Simulation summary

Calculations on ordered CuAlSe0.5S1.5 in C2, monoclinic with DFT-r2SCAN yield a density-of-states mass of the electrons of 0.27 mₑ, a density-of-states mass of the holes of 1.28 mₑ, an electrons' least distance to the next band, among the states near their edge of 0.24 eV, an electron mass in the lightest direction of 0.26 mₑ, an electron mass in the heaviest direction of 0.30 mₑ and a distance from the electrons' edge to the other spin's of 0.00 eV. With DFT-r2SCAN, we obtain for SrAu5 in F-43m an electrons per atom (filled shells, Au 5d) of 9.8 and a band centre from the Fermi level (filled shells, Au 5d) of -4.58 eV. Calculations on MgGeAs2 in Pna21, orthorhombic with DFT-HSE06 yield a theoretical least direct gap of 1.59 eV, a density of 4.13 g/cm³ and an energy above competing phases of 11 meV/atom. With PET-OMat-S (machine-learned potential), we obtain for MgIn2Se2Te2 in P1, triclinic a shear modulus (Hill average) of 13.20 GPa, a Young's modulus (Hill average) of 33.20 GPa, a Poisson's ratio (Hill average) of 0.258, a longitudinal speed of sound in a polycrystal of 2.919 km/s, a transverse speed of sound in a polycrystal of 1.668 km/s and an elastic Debye temperature of 171.4 K. Calculations on CaCuSn in Pnma, orthorhombic with DFT-r2SCAN yield a mean Bader basin volume (Ca) of 14.3 Å³, a mean Bader basin volume (Cu) of 20.4 Å³ and a mean Bader basin volume (Sn) of 31.3 Å³. With DFT-r2SCAN, we obtain for a (011) slab of CsBiUO6 in Imma, orthorhombic (remark: may be polar) a surface energy of 0.76 J/m². With DFT-r2SCAN, we obtain for Sc2AlGe in P21/m, monoclinic a mean Bader charge (Sc) of 1.45 e, a mean Bader charge (Al) of -0.54 e and a mean Bader charge (Ge) of -2.36 e. Calculations on Ca5Si2N6 in C2/m (at 600 K) with DFT-r2SCAN yield a median free path (heat carriers) of 0.97 nm, a median speed (heat carriers) of 2.4 km/s and a median lifetime (heat carriers) of 0.47 ps. Calculations on Na2CeYTe4 in P2/m, monoclinic with r2SCAN+rVV10 yield a mean Bader charge (Na) of 0.86 e, a mean Bader charge (Ce) of 1.70 e, a mean Bader charge (Y) of 1.88 e and a mean Bader charge (Te) of -1.32 e. With r2SCAN+rVV10, we obtain for a (001) slab of Tb6CoTe2 in Pmc21, orthorhombic (Tb-terminated, with Tb and Te beneath) a work function of 2.88 eV. Calculations on SrCa2LaIn4 in R-3m, rhombohedral with DFT-r2SCAN yield an interband ε2 (0.5 eV) of 43, an interband ε2 (0.75 eV) of 25, an interband ε2 (1 eV) of 18, an interband ε2 (1.25 eV) of 20, an interband ε2 (1.5 eV) of 21 and an interband ε2 (2 eV) of 19. With DFT-r2SCAN, we obtain for YTh2H6 in Immm, orthorhombic a theoretical band gap of 0.00 eV. With r2SCAN+rVV10, we obtain for Cs2Rb2CdAs2 in R-3m, rhombohedral an electrons per atom (filled shells, Cs 5p) of 6.0, a band centre from the valence band top (filled shells, Cs 5p) of -9.41 eV, an electrons per atom (filled shells, Rb 4p) of 6.0, a band centre from the valence band top (filled shells, Rb 4p) of -12.14 eV, an electrons per atom (filled shells, Cd 4d) of 9.9 and a band centre from the valence band top (filled shells, Cd 4d) of -8.52 eV. With r2SCAN+rVV10, we obtain for Ag2CdGeTe4 in I-4, tetragonal a nearest neighbours (Ge–Te) of 2.61 Å, a nearest neighbours (Ag–Te) of 2.75 Å and a nearest neighbours (Cd–Te) of 2.81 Å. With linear response in r2SCAN, we obtain for Na2LiMgB6C6 in Cm an electron-phonon coupling λ of 0.89. Calculations on Cu7Ag2Au2 in P-1 with DFT-r2SCAN yield a mean Bader charge (Cu) of 0.14 e, a mean Bader charge (Ag) of 0.00 e and a mean Bader charge (Au) of -0.50 e. Calculations on AlInSbBi in Pmm2, orthorhombic ((010)-plane biaxial strain: -2.4%) with DFT (LDA) yield a lowest optical phonon at the zone centre (negative if imaginary) of 25.66 cm⁻¹. Calculations on Cu4Co3GaO8 in R-3m, rhombohedral with r2SCAN+U yield a volume of 10.1 Å³ per atom. Calculations on ML Bi2Te3 on a Ru(0001) electrode with r2SCAN+rVV10 (remark: the sheet didn't stay whole) yield a unrelaxed work of separation of 2.43 J/m², a spacing of 2.29 Å, a work function of the contact of 5.21 eV and a change of vacuum level on adding the sheet of -0.639 eV. As measured, TlSbSe2 (monoclinic, P21) has a band gap of 0.82 eV (single crystal). With DFT-HSE06, we obtain for TlSbSe2 in P21/m, monoclinic a theoretical band gap of 0.98 eV. Calculations on rock-salt HgO in Fm-3m (at 4 GPa) with AM05 yield a density of states within about 0.2 eV of the Fermi level of 0.378 states/eV per atom and a mean Fermi velocity of 3.362 10⁵ m/s. Calculations on Mo6PtGe in Pm-3, cubic with DFT-r2SCAN yield a reflectance (450 nm) of 62 %, a reflectance (550 nm) of 66 %, a reflectance (633 nm) of 64 % and a reflectance (650 nm) of 63 %. Calculations on Ca2MgIr4Sn3 in P-4m2, tetragonal with DFT-r2SCAN yield a shear modulus of 28.8 GPa, a Young's modulus of 79.6 GPa, a Poisson ratio of 0.38, a density of 9.77 g/cm³, a hydrostatic bulk modulus of 111 GPa and a universal anisotropy index of 0.59. Calculations on Ba3Zr2VO9 in C2/m, monoclinic with r2SCAN+U yield a rms displacement along one axis at 298 K (Ba) of 0.077 Å, a rms displacement along one axis at 298 K (Zr) of 0.056 Å, a rms displacement along one axis at 298 K (V) of 0.060 Å and a rms displacement along one axis at 298 K (O) of 0.084 Å.